Computed values

C6HBr2N3O6 (space group C2) by r2SCAN+rVV10 → volume of the unit cell 490.8 Å³, number of formula units Z 2
V5Cr (space group Cmmm) by HSE12s (remark: doubtful: it relaxed to a cell whose proportions differ from the given one's by over 8%) → volume of the conventional unit cell 151.7 Å³, number of atoms in the cell 12, volume per atom 12.64 Å³
Pd4H3 (space group Pm-3m) by DFT (LDA) → cell volume V 63.84 Å³, number of atoms in the cell 7
MnRhSnO6 (space group P42nm) by r2SCAN+U → cell volume V (18 atoms) 191.2 Å³, volume per atom 10.62 Å³